Computed values

| Compound | Space group | Case | Theory | Remark | Result |
|---|---|---|---|---|---|
| MgAl2Se4 | I-42m | at T = 600 K | r2SCAN+rVV10 | - | a-axis κ_ph within one 100 nm crystallite 5.0 W m-1 K-1; lattice thermal conductivity κ_L of an individual 100 nm crystallite along the b axis 5.0 W m-1 K-1; lattice contribution to the thermal conductivity along c within one grain of size 100 nm 2.0 W m-1 K-1 |
| Ba8Ge2P | C2/m | - | DFT-r2SCAN | - | occupation n_3p per P atom 4.9; DOS-weighted average of E − E_F over occupied P 3p states -2.15 eV |
| Ca2Ga2GeO7 | P21 | - | DFT-r2SCAN | - | effective mass of electrons 0.41 m_0 |
| ordered Ta0.75Nb0.25 | Fm-3m | - | DFT-r2SCAN | - | partial DOS of Ta 5d states at E_F per eV and Ta atom 1.07; partial DOS of Nb 4d states at E_F per eV and Nb atom 1.08 |
| Sc4Zr3TiIn4 | C2/m | - | DFT-r2SCAN | - | mean bond length at the Zr site for 14-fold coordination 3.257 Å; mean bond length at the Ti site for 14-fold coordination 3.233 Å |
| TiPtTe4 | P2/m | at p = 0.5 GPa | DFT (LDA) | - | electronic density of states near the Fermi level (within about 0.2 eV) 0.635 states/eV per atom |
| I41/amd LuVO4(100) on P42/mnm SnO2(110) | - | - | r2SCAN+rVV10 with HSE06 band edges | - | ΔE_v (LuVO4 relative to SnO2) -0.202 eV; ΔE_c (LuVO4 relative to SnO2) 1.37 eV |
| Mn2CoSi | F-43m | using the Mn2RuSi cell parameters | PBEsol+DMFT | doubtful: a control may not isolate what it is meant to, or may not be quite as described | highest long-lived on-site d-electron moment in the paramagnetic (PM) phase 3.029 Bohr magnetons; maximum equal-time d-shell moment 3.301 Bohr magnetons |
| Ba2Cu(BO3)2 | C2/m | at 600 K | DFT-r2SCAN | - | frequency below which phonons contribute 50% of κ_L in 100 nm grains 65 cm-1; frequency below which phonons contribute 90% of κ_L in 100 nm grains 239 cm-1 |
| HgZn4Se2Te3 | R3m | +1.2% strain applied along the [11-20] axis | Stillinger-Weber (force field) | - | cell volume per atom 27.0 Å^3/atom |
| Ti3MoC3 | Cmcm | - | DFT-PBEsol | - | shear modulus G 150 GPa; Young's modulus 374 GPa |
| zinc rhodate spinel | - | at T = 600 K | DFT-r2SCAN | - | median MFP of heat-carrying phonons 69 nm; median heat-carrier speed 3.2 km s⁻¹; median heat-carrier lifetime 17 ps |
| Th2Rh3Sn5 | Cmc21 | - | DFT-r2SCAN | - | bulk modulus B_0 116 GPa |
| HfCo2Si2 | I4/mmm | - | DFT-r2SCAN | - | phonon cutoff frequency 534 cm-1; average phonon frequency 277 cm-1; θ_D (from mean phonon frequency) 531 K; largest phonon band gap 77 cm-1; zero-point vibrational energy 51.5 meV/atom; constant-volume specific heat capacity at 298 K 0.299 J/g·K |
| V3GeN | Cmcm | - | DFT-r2SCAN | - | density of states at the Fermi energy 0.73 per eV per atom |
| Sc8Ru2Ag | Imm2 | - | DFT-r2SCAN | - | electric field gradient (EFG) V_zz at ruthenium nuclei 11.8 ×10²¹ V/m²; (V_xx − V_yy)/V_zz at the Ru site 0.48; Ru quadrupolar coupling constant C_Q (absolute value) 132 MHz; frequency of the uppermost Ru NQR line 38.0 MHz; electric field gradient (EFG) V_zz at silver nuclei -4.85 ×10²¹ V/m²; (V_xx − V_yy)/V_zz at the Ag site 0.27 |
| Pb3Se2I2 | C2/m | - | r2SCAN+rVV10 | - | splitting of the top two valence bands 0.59 eV |
| Cs3ZnSn4 | Pmmn | - | DFT-r2SCAN | - | Bader volume averaged over Cs sites 44.3 Å3; Bader volume averaged over Zn sites 24.5 Å3; Bader volume averaged over Sn sites 46.4 Å3 |
| C15 TaCo2 | - | (110) facet, top layer Co, then TaCo | DFT-r2SCAN | - | workfunction 4.58 eV |
| FeCoCu2Be3 | I4mm | - | DFT-r2SCAN | - | bulk modulus B_0 163 GPa |
| Tl2HgGeTe4 | I-42m | - | r2SCAN+rVV10 | - | minimum Ge–Te interatomic distance 2.62 Å; minimum Hg–Te interatomic distance 2.87 Å; minimum Tl–Te interatomic distance 3.49 Å |
| C14 ScMn2 | P63/mmc | - | vdW-DF-cx | - | spin contribution to the Mn magnetic moment 1.03 Bohr magnetons |
| PdSi/Si(100) stack, with Zr segregation | - | - | r2SCAN with HSE06 band edges | this method failed its lab check | n-SBH 0.39 eV; p-SBH 0.73 eV |
| CrTiN2 | R-3m | - | DFT-r2SCAN | - | maximum magnetic moment on an individual atom 2.23 Bohr magnetons; magnetisation μ_0M 0.65 T; abs(P(E_F)) 81 %; ferromagnetic stabilization energy relative to the lowest competing magnetic order 132 meV per magnetic atom |